First-principles data

| formula | symmetry | theory | remark | result |
|---|---|---|---|---|
| cesium chloride | Pm-3m | PET-OMat-S (machine-learned potential) | - | volume of the unit cell 74.54 Å³; number of atoms in the cell 2 |
| Sn3GeC2Pb2 | R3m | r2SCAN | - | volume of the unit cell (hexagonal axes) 585.5 Å³; number of formula units Z 3 |
| Sc2HfCo2 | Cmmm | r2SCAN | - | volume of the unit cell 183.4 Å³; number of atoms in the cell 10 |
| MgAgCu | P4/nmm | PBEsol | doubtful: it relaxed to a cell whose proportions differ from the given one's by over 8% | volume of the unit cell 92.85 Å³; number of atoms in the cell 6 |
| SrCuOSe | Cmcm | r²SCAN+rVV10 | - | volume of the unit cell (Z = 4) 320.1 Å³ |
| V | Im-3m | r2SCAN | - | volume of the unit cell (2 atoms) 26.52 Å³ |
| Ta2VN3 | P-6m2 | PBEsol | - | volume of the unit cell 119.1 Å³; number of formula units Z 2; volume per atom 9.922 Å³ |
| CaAgHgCl5 | C2/c | r²SCAN+rVV10 | - | volume of the unit cell (32 atoms) 935.0 Å³; volume per atom 29.22 Å³ |
| Co6In2SnSb | P-6m2 | r2SCAN | - | volume of the unit cell (10 atoms) 159.4 Å³; volume per atom 15.94 Å³ |
| CoAsO4 | P2/c | r²SCAN+U | - | volume of the unit cell 105.5 Å³; number of atoms in the cell 12; volume per atom 8.790 Å³ |
| B-type scandium oxide | C2/m | rigid-ion Morse (force field) | - | volume of the unit cell 347.5 Å³; number of formula units Z 6 |
| ZrCo2Al | Fm-3m | PET-OMat-S (machine-learned potential) | - | volume of the unit cell 222.7 Å³; number of atoms in the cell 16 |
| WMoS4 | R3m | MACE-MPA-0+D3(BJ) (machine-learned potential) | - | volume of the unit cell (hexagonal axes) 316.5 Å³; number of formula units Z 3; volume per atom 17.58 Å³ |
| Mg2Nb2O7 | C2/m | HSE06 | - | volume of the unit cell (Z = 2) 296.4 Å³; volume per atom 13.47 Å³ |
| In3GaP4 | Pmmm | PW91 | - | volume of the unit cell 173.6 Å³; number of formula units Z 1 |
| α-diniobium carbide | Pnma | optB86b-vdW | - | volume of the unit cell 167.5 Å³; number of atoms in the cell 12 |